r2SCAN gives Ge3MnPt4Sr2 [P-4m2] a resistivity times mean free path along worst axis of 90.9 ×10⁻¹⁶ Ω m².